Computed values

SevenNet-l3i5 (machine-learned potential) run on ZrRuFeSn (P4/nmm, tetragonal) finished: energy relative to the F-43m ordering = 141.5 meV atom⁻¹